formula & symmetry & case & theory & polaron binding energy [eV] & level position above the VBM [eV] & lattice distortion energy [eV] \\
\hline
Al$_{17}$O$_{21}$N$_3$ & P1 & self-trapped hole (STH) & r²SCAN & 1.18 & 2.59 & 1.41 \\